crystal & symmetry & theory & cell volume V [Å³] & number of atoms in the cell \\
\hline
ordered Cd$_{0.5}$Zn$_{0.5}$Se & P3m1 & PBE+D3 & 102.6 & 4 \\